r²SCAN with spin–orbit coupling run on half-Heusler YNiBi (F-43m) (remark: The undoped crystal's own electrons and holes change the coefficient by 10 μV/K or more up to 10¹⁸ per cm³ at 300 K, up to 10¹⁹ at 600 K and up to 10²⁰ at 900 K, and the second set's often at heavier doping and lower temperature too. Those values, of which some even have their sign reversed, hang on the gap, and on giving electrons and holes the same relaxation time. HSE06 gives these bands a gap of 0.17 eV) finished: undoped carriers of each sign (300 K) = 5.8e+17 per cm³, undoped carriers of each sign (600 K) = 1.2e+19 per cm³, undoped carriers of each sign (900 K) = 4.3e+19 per cm³
DFT-r2SCAN run on TaWPd₆ (Pmm2, orthorhombic) finished: nearest neighbours (Pd–Pd) = 2.70 Å, nearest neighbours (Ta–Pd) = 2.72 Å, nearest neighbours (W–Pd) = 2.72 Å
r²SCAN+rVV10 run on glassy Se₀.₇₈In₀.₁₄Sn₀.₀₈ (remark: a learned potential made the glass) finished: density = 4.953 g/cm³, Young's modulus = 20.945 GPa, mean coordination = 2.877, mean bond length = 2.585 Å, formation energy = -0.224 eV/atom
r²SCAN+U run on KFeCrF6 (C2/c) finished: electron density of states mass = 21 m_e, effective density of conduction states at 300 K = 2.4e+21 per cm³, distance to the next conduction band of its spin = 0.00 eV, distance to the conduction bottom of the other spin = 0.75 eV, hole density of states mass = 34 m_e, effective density of valence states at 300 K = 5.1e+21 per cm³
DFT-PBEsol run on ZrV₅ (Cmmm, orthorhombic) finished: density = 6.649 g/cm³, mean distance to the nearest neighbour = 2.518 Å, lattice constant a = 4.360 Å, lattice constant b = 13.02 Å, lattice constant c = 3.043 Å, mean distance from the Zr site to its 14 nearest neighbours = 2.889 Å
r²SCAN+U shifted to the HSE06 gap run on Rb₂KMoO₄ (C2, monoclinic) finished: refractive index at long wavelengths = 1.79, electronic permittivity = 3.21, refractive index at 589 nm = 1.86, birefringence at long wavelengths = 0.069, birefringence at 589 nm = 0.078, onset of direct absorption at 1 per μm = 2.59 eV
DFT-r2SCAN run on chromium gallium carbide (R-3m, rhombohedral) finished: quadrupole coupling size (Ga) = 62.5 MHz, highest NQR line (Ga) = 31.3 MHz, field gradient Vzz (C) = 0.07 ×10²¹ V/m², field gradient's asymmetry (C) = 0.00
r²SCAN+rVV10 run on CsMnAs (P4/nmm) finished: mean phonon frequency (Cs) = 67 cm-1, mean phonon frequency (Mn) = 161 cm-1, mean phonon frequency (As) = 144 cm-1
DFT-HSE06 run on AgGaSe₂O₈ (C2/m, monoclinic) finished: mean electron mass = 0.41 electron masses
r²SCAN+rVV10 with HSE06 band edges run on Bi2Se2S (Pnma), Ni on Bi's site, site 4c at 0.01 0.25 0.17, in the growth that favours it most (remark: further charges may be stable) finished: formation energy with Fermi level at valence band top (charge -3) = 4.88 eV
r²SCAN with HSE06 band edges run on Ti₃Nb on top of a-HfSiO₄ (remark: a learned potential made the glass; doubtful) finished: hole barrier = 4.773 eV
DFT-r2SCAN run on TlSr2RuO6 (C2/m) finished: field gradient Vzz (Tl) = -4.05 ×10²¹ V/m², field gradient's asymmetry (Tl) = 0.23, field gradient Vzz (Sr) = -5.12 ×10²¹ V/m², field gradient's asymmetry (Sr) = 0.65, quadrupole coupling size (Sr) = 37.8 MHz, highest NQR line (Sr) = 6.08 MHz
DFT-PBEsol run on rock-salt MgSe (Fm-3m), Si substituting for Se, 1 in 27 finished: net spin moment of the cell = 2 μB, largest spin moment on one atom = 0.736 μB
r²SCAN with HSE06 band edges run on Ag₃HfF₇ (Cm, monoclinic), Agᵢ defect, in the growth limit that most favours this defect finished: formation energy with Fermi level at valence band top (charge +1) = -1.35 eV
DFT-r2SCAN run on NbRh₆Zn₅ (Cmmm, orthorhombic) finished: energy of formation = -0.55 eV per atom
DFT-r2SCAN run on Sc₂AgAl (P4/mmm, tetragonal) finished: bulk modulus = 85 GPa
DFT-r2SCAN run on Y6SbP3Se2 (C2/m) finished: volume = 24.4 Å³ per atom
DFT-r2SCAN run on Co₂BeZn (P4/mmm, tetragonal) finished: largest atomic moment = 1.35 μB, magnetisation = 0.71 T, size of the spin polarisation at Fermi level = 17 %, lead of parallel spins over the best other order = 17 meV per magnetic atom
DFT-r2SCAN run on La3Ti4O12 (Im-3) finished: strain at the best simple match to SrTiO3(111) that keeps its symmetry = 0.2 %
DFT-r2SCAN run on Ba₃Bi₂MgO₉ (P-3m1, trigonal) finished: volume = 14.8 Å³ per atom
HSE06 with spin–orbit coupling run on CZTS (I-42m, tetragonal) finished: undoped Seebeck coefficient (600 K) = -559 μV/K, undoped Seebeck coefficient (900 K) = -335 μV/K
r²SCAN+rVV10 run on NH4TcO4 (I41/a) finished: field gradient Vzz (O) = 3.66 ×10²¹ V/m², field gradient's asymmetry (O) = 0.06, quadrupole coupling size (O) = 2.26 MHz, highest NQR line (O) = 0.678 MHz
r²SCAN+rVV10 run on Sr₂PtP (P2₁/m, monoclinic) finished: reflectance (450 nm) = 33 %, reflectance (550 nm) = 42 %, reflectance (633 nm) = 44 %, reflectance (650 nm) = 44 %
LAK run on half-Heusler TiPdGe, V_Pd⁰ defect, pure-element reservoirs, 48-atom supercell (remark: doubtful: it includes the strain energy of another functional's geometry) finished: defect formation energy = 1.62 eV